DFT results

compound, space group, theory, result
ScW2CoB3, Cmcm, DFT (r2SCAN), cell volume V (Z = 4) 299.0 Å³
gallium sesquiselenide, R3m, r²SCAN+rVV10, "cell volume V (hexagonal axes, 15 atoms) 351.3 Å³; volume per atom 23.42 Å³"
Ti2NbB4, Immm, DFT (r2SCAN), cell volume V 139.2 Å³; number of atoms in the cell 14
Ga4AlAs2Sb3, Cm, r²SCAN+rVV10, cell volume V (20 atoms) 520.9 Å³